DFT-r2SCAN predicts that MoCo2 (Cmcm, No. 63) has a shear elastic modulus of 96 GPa.
DFT-r2SCAN gives Y2ScAuO (P4/mmm, No. 123) a shear elastic modulus of 57.7 GPa, a Young's modulus of elasticity of 146 GPa, a transverse contraction ratio of 0.27, a density ρ of 7.48 g/cm³, a bulk modulus of 105 GPa and an elastic anisotropy index Aᵁ of 0.14.
DFT-r2SCAN gives PrHo3S6 (P21/m, No. 11) a shear elastic modulus of 37.6 GPa, a Young's modulus of elasticity of 97.3 GPa, a transverse contraction ratio of 0.29, a density ρ of 5.84 g/cm³, a bulk modulus of 78.2 GPa and an elastic anisotropy index Aᵁ of 0.23.
DFT-r2SCAN gives NdNiAl4Ge2 (R-3m, No. 166) a shear elastic modulus of 62 GPa and a Young's modulus of elasticity of 151 GPa.